BiSn2S4 [R-3m, no. 166]
functional: r2SCAN+rVV10
calculated band gap with spin-orbit coupling: 0.00 eV

Ta3Mn7FeAl [P3m1, no. 156]
functional: DFT (r2SCAN)
calculated band gap with spin-orbit coupling: 0.00 eV

BeTe0.108Se0.892 [F-43m, no. 216], statistically disordered mixed crystal
functional: hybrid DFT (HSE06)
calculated band gap with spin-orbit coupling: 3.09 eV
calculated gap bowing: 1.50 eV
bowing with spin-orbit coupling: 1.62 eV

BaSrMg2Sn2 [P-3m1]
functional: hybrid DFT (HSE06)
calculated band gap with spin-orbit coupling: 0.00 eV